Simulation summary

Formula & Symmetry & Method & Result \\
\hline
Nb₄Sb₄Ta & I4/m & r2SCAN & volume of the conventional unit cell (18 atoms) 384.7 Å³ \\
AuNaS & C2/m & r2SCAN & cell volume V 611.8 Å³; number of formula units Z 8 \\
FeRe₇ & Fm3̄m & MACE-MPA-0 (machine-learned potential) & unit cell volume 469.2 Å³; number of formula units Z 4 \\
As₄Ga₃In₄P₃ & R3m & PBEsol & unit cell volume (hexagonal axes) 1034 Å³; number of atoms in the cell 42; volume per atom 24.62 Å³ \\